r2SCAN+rVV10 with HSE06 band edges predicts that an O$_{I}$ center in rhenium(III) iodide (ReI$_3$) in P2$_1$/m (on the 2e position, fractional coordinates 0.46, 0.25, 0.56) has a zero phonon line (hole capture at charge -1) of 0.96 eV, a relaxation energy (hole capture at charge -1) of 0.11 eV, a mean phonon energy (hole capture at charge -1) of 47 meV, an emission peak if radiative (hole capture at charge -1) of 0.85 eV and an emission width at 300 K (hole capture at charge -1) of 0.20 eV.
r²SCAN predicts that LaPdIn in Pnma has a plasma frequency of 2.61 eV, a rms Fermi velocity of 3.53 ×10⁵ m/s, a resistivity times mean free path of 28.3 ×10⁻¹⁶ Ω m², a lowest plasma frequency of 2.34 eV, a highest plasma frequency of 2.85 eV and a resistivity times mean free path along best axis of 25.0 ×10⁻¹⁶ Ω m².
r²SCAN predicts that Ca3Pt7Al2 in R-3m has an interband ε2 (0.5 eV) of 77, an interband ε2 (0.75 eV) of 66, an interband ε2 (1 eV) of 52, an interband ε2 (1.25 eV) of 39, an interband ε2 (1.5 eV) of 25 and an interband ε2 (2 eV) of 21.
PBEsol+U predicts that Ba2V3O9 in P21 (+2.25% uniaxial strain along [001]) has a net moment of 0.1 μB/atom.
r2SCAN+U+rVV10 predicts that O1-NiO2 in P-3m1 (at 300 K) has a frequency below which heat is carried (50%) of 170 cm-1 and a frequency below which heat is carried (90%) of 321 cm-1.
r2SCAN+DMFT at 600 K with a fixed double counting predicts that CuAu-I-type MnPd has a magnetic ions' share of the states at the poorer edge of the gap by DMFT, taken as 0 if there is no gap or a wide band sets it of 0.00 %.
r2SCAN+U gives cobalt(II) carbonate (CoCO$_3$) in Pnma an electron density of states mass of 20 m_e, an effective density of conduction states at 300 K of 2.2e+21 per cm³, a distance to the next conduction band of its spin of 0.00 eV, a hole mass of 6.9 m_e, a hole density of states mass of 7.4 m_e and an effective density of valence states at 300 K of 5e+20 per cm³.
r²SCAN predicts that Ba$_5$Ge$_3$F in I4/mcm has an electrons per atom (filled shells, F 2p) of 5.7 and a band centre from the Fermi level (filled shells, F 2p) of -6.62 eV.